compound, symmetry, theory, result
HgIBr, Pmn21, r²SCAN+rVV10, cell volume (Z = 4) 427.0 Å³; volume per atom 35.58 Å³
orthorhombic Sc₂Ni₂Ga, Cmmm, r2SCAN, cell volume 160.3 Å³; number of formula units Z 2